Task: estimate the r²SCAN+rVV10 result for the interface between Ni(111) and CaMoO4(112).
Answer: interfacial separation 1.22 angstrom

Task: estimate the r²SCAN+rVV10 result for the interface between Ir(111) and MgF2(100).
Answer: interfacial separation 2.87 angstrom

Task: estimate the r²SCAN+rVV10 result for Pd(001) on SiO2(0001) (quartz structure).
Answer: interfacial separation 2.88 angstrom

Q: What does r²SCAN+rVV10 give for the interface between Sn(100) and SnO(001)?
A: The interfacial separation is 3.26 angstrom.

Task: estimate the r²SCAN+rVV10 result for NiAl(110) on Zr-ended SrZrO3(101) (orthorhombic perovskite structure).
Answer: interfacial separation 2.09 angstrom

Task: estimate the r²SCAN+rVV10 result for the interface between W(110) and BeO(10−10).
Answer: interfacial separation 2.26 angstrom

Q: What does r²SCAN+rVV10 give for the interface between Cr(110) and Ta2O5(110)?
A: The interfacial separation is 1.05 angstrom.

Task: estimate the r²SCAN+rVV10 result for the interface between Rh(111) and PbF2(110).
Answer: interfacial separation 2.26 angstrom

Task: estimate the r²SCAN+rVV10 result for the interface between Cu(111) and baddeleyite-structured ZrO2(001).
Answer: interfacial separation 1.72 angstrom

Task: estimate the r²SCAN+rVV10 result for Ru(0001) on SrMoO4(112) (scheelite structure).
Answer: interfacial separation 1.64 angstrom

Task: estimate the r²SCAN+rVV10 result for the interface between TiN(001) and ZrO2-ended BaZrO3(001).
Answer: interfacial separation 2.23 angstrom

Task: estimate the r²SCAN+rVV10 result for the interface between Pd(111) and CaMoO4(112).
Answer: interfacial separation 1.55 angstrom

Q: What does r²SCAN+rVV10 give for the interface between Pb(001) and tetragonal zirconia-structured HfO2(101)?
A: The interfacial separation is 2.56 angstrom.

Task: estimate the r²SCAN+rVV10 result for the interface between Cu(111) and CaF2(111).
Answer: interfacial separation 2.44 angstrom

Q: What does r²SCAN+rVV10 give for the interface between TiAl(101) and LaOBr(001)?
A: The interfacial separation is 2.58 angstrom.

Q: What does r²SCAN+rVV10 give for the interface between Ag(111) and SnO(001)?
A: The interfacial separation is 2.55 angstrom.